RbPdH in Cmcm was studied in r²SCAN, where its E$_{compound}$ − E$_{competing}$ phases equals -9 meV per atom.

Na$_{3}$ZrCl$_{6}$F in No. 186 was studied in r²SCAN, where its E$_{compound}$ − E$_{competing}$ phases equals 94 meV per atom.

Li₄RbBr₅ in #4 was studied in r²SCAN+rVV10, where its E$_{compound}$ − E$_{competing}$ phases equals 36 meV per atom.

Within r²SCAN, AgCr2Te3I in Ima2 is found to have an E$_{compound}$ − E$_{competing}$ phases of 14 meV per atom.

NiTiO$_{2}$F$_{2}$ in No. 109 was studied in r²SCAN+U, where its E$_{compound}$ − E$_{competing}$ phases equals 5 meV per atom.

K$_{2}$Li$_{2}$(SeO$_{3}$)(SeO$_{4}$) in No. 7 was studied in r²SCAN, where its E$_{compound}$ − E$_{competing}$ phases equals 39 meV per atom.

KAgAl$_{2}$Cl$_{8}$ in No. 82 was studied in r²SCAN+rVV10, where its E$_{compound}$ − E$_{competing}$ phases equals 29 meV per atom.

PtSi$_{2}$ in No. 225 was studied in r²SCAN, where its E$_{compound}$ − E$_{competing}$ phases equals 31 meV per atom and its electronic density of states at the Fermi level N(E$_{F}$) equals 0.25 per eV per atom.